First-principles data

CsInTe2 (cesium indium telluride) (I4/mcm) / r2SCAN meta-GGA / unit-cell volume: 649.1 Å³ / number of formula units Z: 4 / volume per atom: 40.57 Å³
Ti3Cu3Sb4 (titanium copper antimonide) (P4/mmm) / r2SCAN+rVV10 / unit cell volume (Z = 1): 184.4 Å³
CaPtPdGe2 (calcium platinum palladium germanide) (I-4m2) / r2SCAN meta-GGA / unit-cell volume (Z = 2): 188.3 Å³
L12 PdFe3 / revPBE / unit cell volume (4 atoms): 53.19 Å³
BaZr2O5 (Pnma) / r2SCANh / unit cell volume: 496.3 Å³ / number of atoms in the cell: 32 / volume per atom: 15.51 Å³
YSi2 (yttrium silicide) (P6/mmm) / DFT (PBEsol) / unit cell volume (Z = 1): 55.83 Å³
Y5S4 (yttrium sulfide) (I4/m) / DFT (PBEsol) / cell volume V (18 atoms): 398.2 Å³
ZrMn6Ga6 (Amm2) / r2SCAN meta-GGA / unit-cell volume: 396.8 Å³ / number of atoms in the cell: 26